DFT results

Mn3Ir (Pm-3m, no. 221) was studied in DFT-PBEsol, where its volume equals 11.4 Å³ per atom.
Within DFT-PBEsol, GaAl2N3 (I-4m2, no. 119) ([001] axis strained uniaxially by -4.5%) is found to have a static k value of 9.0.
Within DFT-r2SCAN, CaO (Pm-3m) is found to have a band gap pressure coefficient of -2.0 meV/GPa, a theoretical derivative of the band gap with respect to ln V of 0.24 eV, a theoretical hydrostatic deformation potential of the lowest direct gap (dE/d ln V) of 0.42 eV and an incompressibility K of 122 GPa. Measurements on it find a bulk modulus of 130 GPa (B2, 298 K, high-pressure phase, extrapolated to zero pressure, X-ray compression).
Within r2SCAN+rVV10, TmTl(110) [Pm-3m] covered by Al(111) [Fm-3m] is found to have an interface separation energy of 1.79 J/m^2, a closest atomic contact across the interface of 2.82 Å and a contact potential difference Φ(Al) − Φ(TmTl) of 0.239 eV.